DFT results

Within r²SCAN, KTi12Sn2Bi4Sb8 [P6/mmm] is found to have a cell volume of 663.7 Å³ and a number of formula units Z of 1.
Ti<sub>2</sub>NbVSe<sub>8</sub> [Pmmm, #47] was studied in PBEsol, where its unit-cell volume (12 atoms) equals 259.2 Å³.
Sc2HgF8 [C2/m, no. 12] was studied in r²SCAN, where its cell volume V (22 atoms) equals 245.3 Å³.
Ta<sub>4</sub>Au [Fmmm, #69] was studied in BEEF-vdW, where its volume of the conventional unit cell (Z = 4) equals 365.2 Å³.
Zr<sub>4</sub>CoSn [P4/mcc, #124] was studied in r²SCAN, where its unit cell volume equals 250.4 Å³, its number of formula units Z equals 2 and its volume per atom equals 20.87 Å³.
Sn<sub>2</sub>Pb<sub>5</sub>GeTe<sub>2</sub>Se<sub>6</sub> [Cm, #8] was studied in rVV10, where its unit-cell volume equals 985.2 Å³ and its number of formula units Z equals 2.
Within PBEsol, InPbO<sub>3</sub> [P-31m, #162] is found to have a volume of the unit cell of 184.7 Å³ and a number of atoms in the cell of 10.
Within PBEsol, hcp tantalum is found to have a unit cell volume (2 atoms) of 36.31 Å³ and a volume per atom of 18.15 Å³.
Na<sub>3</sub>MoO<sub>3</sub>F<sub>3</sub> [R3, #146] was studied in PBEsol, where its unit cell volume (hexagonal axes) equals 400.4 Å³ and its number of formula units Z equals 3.
Within r²SCAN, YTe<sub>3</sub> (yttrium tritelluride) [Cmcm, #63] is found to have a unit-cell volume (Z = 4) of 494.6 Å³ and a volume per atom of 30.91 Å³.
In<sub>5</sub>CP<sub>3</sub>N [Cm, #8] was studied in PBEsol, where its volume of the unit cell equals 354.8 Å³ and its number of atoms in the cell equals 20.
BCT-zinc oxide was studied in PBE+D3(BJ), where its unit-cell volume (8 atoms) equals 100.8 Å³.